1. NaCuBi2O2S2 in P-4m2: PBEsol+D3(BJ) hole effective mass (harmonic mean over directions) 0.818 m_e